Compound  Space group  Case  Theory  Result
Fe5Al4Si  P4/mmm  ε_biax = +1.5% in the (110) plane  PBEsol+DMFT  largest local d moment surviving at long times in the paramagnet 0.627 Bohr magnetons; maximum instantaneous local moment of a d shell 1.739 Bohr magnetons; quasiparticle mass enhancement factor m*/m_b 1.648
In2SeS2  P61  -  hybrid DFT (HSE06)  atomic volume 28.3 Å³ per atom
Nb2C  P-3m1  C 1s core level, reference: graphite, in space group 194  DFT (r2SCAN)  binding energy E_B (E_F = 0) 282.53 eV; core-level shift (CLS) -1.87 eV; initial-state shift -0.72 eV; core-hole screening contribution to the binding energy shift -1.15 eV
Tl2SiSe3  P-1  -  r²SCAN+SOC  electrical conductivity per relaxation time σ/τ of the undoped material at 900 K 0.00042 ×10¹⁸ per Ω m s